| Formula | Functional | EFG Vzz (Mg) [×10²¹ V/m²] | Quadrupole asymmetry parameter for magnesium | Mg NQCC (absolute value) [MHz] | Highest pure quadrupole resonance frequency of magnesium [MHz] | EFG Vzz (Cd) [×10²¹ V/m²] | Quadrupole asymmetry parameter for cadmium |
|---|---|---|---|---|---|---|---|
| Ni3Sn-type Mg₃Cd | r²SCAN | 0.18 | 0.68 | 0.883 | 0.247 | -1.57 | 0.00 |